DFT results

Hf2O6PbSr in I4mm / DFT (PBE) / unit cell volume (Z = 2): 287.4 Å³ / volume per atom: 14.37 Å³
BeS3Se2Zn4 in R3m / r2SCAN meta-GGA / cell volume V (hexagonal axes): 593.6 Å³ / number of formula units Z: 3 / volume per atom: 19.79 Å³
AsCsNa2 in Fm-3m / r2SCAN meta-GGA / cell volume: 458.2 Å³ / number of atoms in the cell: 16
AlBi3Ga3P in Pmm2 / r2SCAN+SOC / volume of the unit cell (8 atoms): 230.9 Å³
CrF2O3Re in P21/m / PBE+U / volume of the conventional unit cell: 194.7 Å³ / number of atoms in the cell: 14
strontium metaniobate in C2/m / vdW-DF-C09 / unit-cell volume: 261.5 Å³ / number of atoms in the cell: 18
In3LaPd2RhY2 in Amm2 / LAK / volume of the conventional unit cell: 428.1 Å³ / number of atoms in the cell: 18
Ti8ON3 in Immm / r2SCAN meta-GGA / unit cell volume: 294.0 Å³ / number of formula units Z: 2 / volume per atom: 12.25 Å³
InRh3S2Sn in R-3m / r2SCAN meta-GGA / conventional cell volume (hexagonal axes): 373.4 Å³ / number of formula units Z: 3 / volume per atom: 17.78 Å³
B2Co3Zr in R-3m / r2SCAN meta-GGA / conventional cell volume (hexagonal axes): 542.2 Å³ / number of atoms in the cell: 54
Al4FeOs in Pmc21 / DFT (PBEsol) / unit-cell volume (12 atoms): 160.0 Å³ / volume per atom: 13.33 Å³
CoNiSi4 in R-3m / r2SCAN meta-GGA / unit-cell volume (hexagonal axes): 227.5 Å³ / number of formula units Z: 3
InMg2PtSr in I4mm / DFT (PBEsol) / cell volume V (Z = 2): 242.1 Å³
Ca3Cd2As4 in C2/m / HSE06 hybrid DFT / conventional cell volume (Z = 2): 438.9 Å³
sodium lanthanum titanate in P4/mmm / DFT (PBEsol) / unit cell volume: 115.4 Å³ / number of formula units Z: 1 / volume per atom: 11.54 Å³
LiO6Pb2Sc in P-31m / MACE-MPA-0 (machine-learned potential) / unit-cell volume (Z = 1): 130.9 Å³
AgAl5MoNb in Pmm2 / DFT (PBEsol) / volume of the conventional unit cell: 123.9 Å³ / number of formula units Z: 1 / volume per atom: 15.48 Å³
BeCu2PbSe4 in I-42m / r2SCAN meta-GGA / conventional cell volume: 356.7 Å³ / number of atoms in the cell: 16
CrVO4-type indium(III) phosphate / DFT (PBEsol) / unit-cell volume (24 atoms): 293.0 Å³
O29W10 in P2/m / r2SCAN meta-GGA / volume of the unit cell (78 atoms): 1078 Å³
NaSbSe2 in Pmmn / revTPSS / unit cell volume: 204.4 Å³ / number of formula units Z: 2 / volume per atom: 25.55 Å³
Cd6S5Te in C2 / r2SCAN meta-GGA / conventional cell volume (Z = 2): 643.7 Å³
NiSbZr in Cmcm / rev-vdW-DF2 / unit-cell volume: 246.7 Å³ / number of formula units Z: 4
Chevrel phase LiMo6Se8 in R-3 / r2SCAN meta-GGA / volume of the conventional unit cell (hexagonal axes, Z = 3): 941.4 Å³
CoMnP4 in P2/m / DFT (PBEsol) / cell volume: 75.05 Å³ / number of atoms in the cell: 6
Be4BiP4Sb3Sn4 in P1 / DFT (PBEsol) / unit cell volume (Z = 1): 374.7 Å³ / volume per atom: 23.42 Å³
LiInTi2O6 in R3 / SevenNet-0 (machine-learned potential) / volume of the unit cell (hexagonal axes): 334.6 Å³ / number of formula units Z: 3 / volume per atom: 11.15 Å³
CaLa4Sn15 in P4/mmm / r2SCAN meta-GGA / volume of the conventional unit cell: 548.8 Å³ / number of atoms in the cell: 20
SnTe4Zn3 in I-42m / PET-OMat-S (machine-learned potential) / unit-cell volume (16 atoms): 535.0 Å³ / volume per atom: 33.44 Å³
CrRh in Pmma / DFT (PBEsol) / unit-cell volume (4 atoms): 49.52 Å³
GeMgNi2O5 in C2/m / r2SCAN+U / conventional cell volume (Z = 16): 1423 Å³
CaCs2O6Te2 in R-3m / r2SCAN meta-GGA / unit cell volume (hexagonal axes, 33 atoms): 689.0 Å³